DFT results

1. Al2ScLa3O9 (#123): DFT (PBE) unit cell volume (15 atoms) 178.7 Å³, volume per atom 11.92 Å³